DFT results

Calculations on MoWGeSi₃ (P4mm) with DFT (PBEsol) yield a unit cell volume of 82.48 Å³ and a number of formula units Z of 1.
Calculations on Ge₂BiSb₃Te₈ (Pm) with r2SCAN+rVV10 yield a volume of the conventional unit cell of 442.6 Å³ and a number of formula units Z of 1.